At the DFT-PBEsol level, FeTlCl6 (R-3, rhombohedral) shows a volume of 23.2 Å³ per atom.
According to DFT-HSE06, AuAgBa2O4 (C2/m, monoclinic) has a volume of 17.9 Å³ per atom.
At the DFT (LDA) level, NaBaCaAgBr6 (R3) shows a volume of 29.8 Å³ per atom.
According to r2SCAN+rVV10, BaSrAuGa (R3m) has a volume of 37.5 Å³ per atom.